Computed values

We ran DFT (r2SCAN) on Sr6BiO8 (Fm-3m) and found that its density of electronic states at εF is 0.20 per eV per atom.
When trigonal CaLaZn2Ga2 (P-3m1) is calculated with DFT (r2SCAN), the density of electronic states at εF is 0.45 per eV per atom.
When In4SnTe5 (I4/mmm) is calculated with r2SCAN+rVV10, the density of electronic states at εF is 0.50 per eV per atom.
We ran r2SCAN+rVV10 on IrOF2 (Pca21) and found that its density of electronic states at εF is 0.37 per eV per atom.
We ran DFT (r2SCAN) on monoclinic La2Ag2Ga (C2/m) and found that its density of electronic states at εF is 0.87 per eV per atom.
When Ti3Cu3N (Fd-3m) is calculated with DFT (r2SCAN), the density of electronic states at εF is 0.77 per eV per atom.
We ran DFT (r2SCAN) on Y2Pd3P (Fmmm) and found that its density of electronic states at εF is 0.28 per eV per atom.
When monoclinic V8GaC4 (C2/m) is calculated with DFT (r2SCAN), the density of electronic states at εF is 0.69 per eV per atom.
We ran DFT (r2SCAN) on tetragonal Ni12Sn3As (P4/mmm) and found that its density of electronic states at εF is 0.35 per eV per atom.
When tetragonal Nb2Pt9Zn (P4/mmm) is calculated with DFT (r2SCAN), the density of electronic states at εF is 0.21 per eV per atom.
We ran DFT (r2SCAN) on Ba3In2Sn2 (C2/m) and found that its density of electronic states at εF is 0.53 per eV per atom.
We ran DFT (r2SCAN) on hexagonal CaLaPd6 (P-6m2) and found that its density of electronic states at εF is 0.35 per eV per atom.
We ran DFT (r2SCAN) on hexagonal YAu5 (P-62m) and found that its density of electronic states at εF is 0.46 per eV per atom.
When monoclinic Zr2ZnAl2 (C2/m) is calculated with DFT (r2SCAN), the density of electronic states at εF is 0.61 per eV per atom.
When trigonal LaHf2N3 (P-3m1) is calculated with DFT (r2SCAN), the density of electronic states at εF is 0.23 per eV per atom.
When hexagonal BaMnSe3 (P6_3/mmc) is calculated with r2SCAN+rVV10, the density of electronic states at εF is 0.078 per eV per atom.
When trigonal Zr4CNS2 (P-3m1) is calculated with DFT (r2SCAN), the density of electronic states at εF is 0.37 per eV per atom.
We ran DFT (r2SCAN) on orthorhombic Ca2PdPt2 (Immm) and found that its density of electronic states at εF is 0.36 per eV per atom.
We ran r2SCAN+U on tetragonal Sr4MnRuO8 (P4/mmm) and found that its density of electronic states at εF is 0.12 per eV per atom.
We ran DFT (r2SCAN) on orthorhombic LaSc4S6 (Cmcm) and found that its density of electronic states at εF is 0.36 per eV per atom.
When monoclinic MnPd12Au5 (C2/m) is calculated with DFT (r2SCAN), the density of electronic states at εF is 0.93 per eV per atom.
We ran DFT (r2SCAN) on HfZrIrCu (F-43m) and found that its density of electronic states at εF is 0.71 per eV per atom.
When hexagonal Ti4ZnInN2 (P-6m2) is calculated with DFT (r2SCAN), the density of electronic states at εF is 0.49 per eV per atom.
When orthorhombic Ti4NiN2 (Cmcm) is calculated with DFT (r2SCAN), the density of electronic states at εF is 0.58 per eV per atom.
We ran DFT (r2SCAN) on La2Pt2Ag3 (C2/m) and found that its density of electronic states at εF is 0.44 per eV per atom.
When monoclinic La4AuO7 (C2/m) is calculated with DFT (r2SCAN), the density of electronic states at εF is 0.037 per eV per atom.
When orthorhombic Ca3Zn6Ga5 (Pmmn) is calculated with DFT (r2SCAN), the density of electronic states at εF is 0.27 per eV per atom.
When rhombohedral Au2BiAs (R-3m) is calculated with DFT (r2SCAN), the density of electronic states at εF is 0.41 per eV per atom.
When alpha-MnAs (P63/mmc) is calculated with DFT (r2SCAN), the density of electronic states at εF is 0.40 per eV per atom.
We ran DFT (r2SCAN) on orthorhombic CoGaAl2 (Cmcm) and found that its density of electronic states at εF is 0.19 per eV per atom.
We ran DFT (r2SCAN) on tetragonal MgHf3Pd12 (P4/mmm) and found that its density of electronic states at εF is 0.29 per eV per atom.
We ran DFT (r2SCAN) on FeSiB (C2/m) and found that its density of electronic states at εF is 0.092 per eV per atom.